Simulation summary

Compound  Symmetry  System  experimental value  Method  Remark  Theoretical G0W0 band gap [eV]
Bi4As2S3  P-3m1  against: CdTe  -  G0W0@r2SCAN  -  0.88
La4Nd2O9  C2/m  -  -  G0W0@r2SCAN  4f levels left out  5.60
Mg2C3  C2/m  -  -  G0W0@r2SCAN  -  2.79
LiLa3GeS7  P63  against: water  band gap 3.02 eV (hexagonal)  G0W0@r2SCAN  -  3.25
Ba2PbTeO6  C2/m  -  -  G0W0@r2SCAN  -  3.50
RbAlH2  Cmcm  -  -  G0W0@r2SCAN  -  2.20